First-principles data

## In3B2P2As3 (Cm), Si substituting for As (next to 1 B), 1 in 9
HSE06 results
substitution energy: 1.06 eV

## monoclinic PtV2S6 (C2/m)
rVV10 results
lowest optical-branch frequency at the BZ center (negative for an imaginary mode): 76.34 1/cm

## monoclinic CaLa2Ni4Ga2 (C2/m)
r²SCAN results
modulus of elasticity in shear: 24.2 GPa
E-modulus: 66.2 GPa
ν: 0.36
ρ: 6.63 g/cm^3
B: 80.4 GPa
universal anisotropy index (5G_V/G_R + K_V/K_R − 6): 1.8

## orthorhombic Mg2In3Sn3 (Pmmm)
r²SCAN results
elastic modulus c11: 64.4 GPa
elastic modulus c12: 39.0 GPa
elastic modulus c13: 43.0 GPa
elastic modulus c22: 56.8 GPa
elastic modulus c23: 38.2 GPa
elastic modulus c33: 64.7 GPa